DFT results

phonons alone in PBEsol, with the spins held in order, at 300 K predicts that MnFe2Ge3 in Cmmm, orthorhombic has a phonon-limited mean free path of electrons at 300 K of 4.5 nm and a phonon-limited resistivity at 300 K of 36.53 μΩ cm.